First-principles data

At the r2SCAN+rVV10 level, Zn3(CN2)2(OH)F (space group Imm2) shows a volume of 12.7 Å³/atom. According to r2SCAN, KNaPdH4 (space group I-4m2) has a volume of 16.0 Å³/atom.